DFT results

- CoCrF6 in P-1: r2SCAN+U mean phonon frequency (Co) 275 cm-1, mean phonon frequency (Cr) 334 cm-1, mean phonon frequency (F) 316 cm-1
- Mg₃B₇O₁₃F boracite: r²SCAN mean phonon frequency (Mg) 304 cm-1, mean phonon frequency (B) 885 cm-1, mean phonon frequency (O) 613 cm-1, mean phonon frequency (F) 254 cm-1
- HfZr2Se6 in P-3m1: r2SCAN+rVV10 mean phonon frequency (Hf) 105 cm-1, mean phonon frequency (Zr) 148 cm-1, mean phonon frequency (Se) 151 cm-1
- GaRhO3 in R-3: r²SCAN mean phonon frequency (Ga) 225 cm-1, mean phonon frequency (Rh) 262 cm-1, mean phonon frequency (O) 494 cm-1
- LiSrFeF₆ in P2₁/c: r2SCAN+U mean phonon frequency (Li) 347 cm-1, mean phonon frequency (Sr) 136 cm-1, mean phonon frequency (Fe) 283 cm-1, mean phonon frequency (F) 278 cm-1
- perovskite-type CuTa₂O₆ in Pmmm: r²SCAN mean phonon frequency (Cu) 209 cm-1, mean phonon frequency (Ta) 170 cm-1, mean phonon frequency (O) 450 cm-1
- LiCoPO4 in C2/c: r2SCAN+U mean phonon frequency (Li) 361 cm-1, mean phonon frequency (Co) 202 cm-1, mean phonon frequency (P) 643 cm-1, mean phonon frequency (O) 514 cm-1
- 1T-PtSe₂ in P3̄m1: r2SCAN+rVV10 mean phonon frequency (Pt) 144 cm-1, mean phonon frequency (Se) 177 cm-1
- ZnNiAlO4 in C2/c: r2SCAN+U mean phonon frequency (Zn) 198 cm-1, mean phonon frequency (Ni) 316 cm-1, mean phonon frequency (Al) 414 cm-1, mean phonon frequency (O) 498 cm-1
- ZnIn₂Te₂Se₂ in P1: r2SCAN+rVV10 mean phonon frequency (Zn) 138 cm-1, mean phonon frequency (In) 121 cm-1, mean phonon frequency (Te) 108 cm-1, mean phonon frequency (Se) 142 cm-1
- BaH₂TeO₂F₄ in Pmn2₁: r²SCAN mean phonon frequency (Ba) 94 cm-1, mean phonon frequency (H) 1656 cm-1, mean phonon frequency (Te) 177 cm-1, mean phonon frequency (O) 440 cm-1, mean phonon frequency (F) 239 cm-1
- Na₂BeF₄ in P2₁/c: r²SCAN mean phonon frequency (Na) 195 cm-1, mean phonon frequency (Be) 736 cm-1, mean phonon frequency (F) 292 cm-1